Calculated properties

YSr5Se6 [C2/m]
functional: r2SCAN+rVV10
shear modulus: 34.2 GPa
Young's modulus: 84.2 GPa
Poisson ratio: 0.23
density: 4.80 g/cm³
hydrostatic bulk modulus: 52.4 GPa
universal anisotropy index: 0.91

10H-zinc sulfide, electrons in the conduction band
functional: r2SCAN+SOC
Seebeck coefficient at 300 K (doping 1e+18 per cm³): -307 μV/K
Seebeck coefficient at 300 K (doping 1e+19 per cm³): -122 μV/K

AuBiS2 [Cm]
functional: hybrid DFT (HSE06)
calculated band gap: 1.56 eV

RuNbBaAs2 [I-4m2]
functional: DFT (r2SCAN)
remark: metallic, and in good metals electrons carry most of the heat
bulk over shear modulus: 3.34
longitudinal sound speed: 4.06 km/s
transverse sound speed: 1.88 km/s
mean sound speed: 2.12 km/s
Debye temperature: 223 K
minimum lattice thermal conductivity: 0.55 W/(m K)

Ga12NiLa2 [P4/nbm]
functional: DFT (r2SCAN)
remark: has imaginary modes
highest phonon frequency: 253 cm-1

AgZrHf2 [P4/mmm]
functional: DFT (r2SCAN)
volume: 21.1 Å³/atom

CrBaSe3 [C222_1]
functional: r2SCAN+rVV10
nearest neighbours (Cr–Se): 2.48 Å
nearest neighbours (Ba–Se): 3.26 Å

Pt(001)/C49-structured TiSi2(001)
functional: r2SCAN+rVV10
spacing: 1.42 Å